Calculated properties

Mn4ZnGa3Ge4 in Amm2 by DFT (PBEsol) (remark: another spin order may be lower) => total spin moment 7.38 μB/formula unit
Mn2Al5Ga in Cmmm by r2SCAN meta-GGA (remark: another spin order may be lower) => net magnetic moment 3.93 μB per formula unit
Ni2H in R-3m by DFT-LDA => net magnetic moment 0.29 μB/formula unit
Hf2Ta6N9 in Amm2 by r2SCAN meta-GGA => M_tot per f.u. 0.00 μ_B
Hf5AlTe2 in I4/mcm by r2SCAN+rVV10 => magnetic moment 0.00 μB per formula unit
Mn3SnN antiperovskite by r2SCAN meta-GGA (remark: the magnetic order is undecided) => total magnetic moment 0.00 μB per formula unit
ThPd in Cmcm by r2SCAN meta-GGA => total spin moment per formula unit 0.00 μB
RuIr in Pm-3m by r2SCAN meta-GGA (remark: another spin order may be lower) => total spin moment 2.36 μB/formula unit
Cs2AgMnF6 in Fm-3m by DFT-LDA (remark: another spin order may be lower) => magnetic moment 4.0 μB/formula unit
TiNi (nitinol) in I4/mmm by r2SCAN meta-GGA => magnetic moment per formula unit 0.00 μB
Cd17Al2Si6O32 in P-1 by r2SCAN meta-GGA => magnetic moment per formula unit 0.00 μB
PaVI6 in P-31m by r2SCAN+U+rVV10 => net magnetic moment 4.0 μB/formula unit
Ir2Sn3 in P63/mmc by r2SCAN meta-GGA => magnetic moment 0.00 μB per formula unit
K2MoO4 (dipotassium molybdate) in P21/c by r2SCAN meta-GGA => net magnetic moment 0.00 μB per formula unit
Mn3Ge in Pm-3n by DFT (PBEsol) (remark: doubtful; other calculations of this phase find no net moment) => total magnetic moment 1.99 μB/formula unit
VMoF6 in I4/mmm by DFT (PBEsol) (remark: doubtful; another spin order may be lower) => total spin moment per formula unit 5.00 μB
MnFeGe2 in Cm by r2SCAN meta-GGA => total magnetic moment per formula unit 0.00 μB
CaTiRhAgBi3 in P21/m by r2SCAN meta-GGA (remark: the magnetic order is undecided) => total spin moment 0.45 μB per formula unit
LaIrSi in P213 by r2SCAN meta-GGA => net moment 0.00 μB/formula unit
AgCd2FeTe4 in Cm by DFT (PBE) (remark: another spin order may be lower) => magnetic moment per formula unit 4.06 μB
CsNiO2 in Pna21 by r2SCAN+U => total spin moment 0.00 μB per formula unit
MgBe2Se3 in Cmc21 by r2SCAN+rVV10 => total magnetic moment per formula unit 0.00 μB
C11b tungsten disilicide by r2SCAN+rVV10 => net magnetic moment 0.00 μB/formula unit
Mg2Ti3Pt23 in P4/mmm by r2SCAN meta-GGA => magnetic moment per formula unit 0.00 μB
NaTbO2 in I41/amd by r2SCAN meta-GGA (remark: other calculations of this phase find no net moment) => magnetic moment per formula unit 6.0 μB
Mn6FeIr3 in Cmmm by r2SCAN meta-GGA (remark: the magnetic order is undecided) => net magnetic moment 0.00 μB/formula unit
CsRbGa2O(BO3)2 in C2221 by r2SCAN meta-GGA => magnetic moment 0.00 μB per formula unit
ZnZrS in P4/nmm by HSE06 hybrid DFT => magnetic moment per formula unit 0.00 μB
TiCoCuZn in F-43m by r2SCAN meta-GGA (remark: other calculations of this phase find no net moment) => magnetic moment 1.54 μB/formula unit
As2SeS2 in C2/m by r2SCAN+rVV10 => total spin moment per formula unit 0.00 μB
SmFe2Al in Pmma by r2SCAN meta-GGA (remark: 4f moments left out; the magnetic order is undecided) => net moment per formula unit 4.2 μB
Pb2YCl7 in Cmc21 by r2SCAN+rVV10 => total spin moment per formula unit 0.00 μB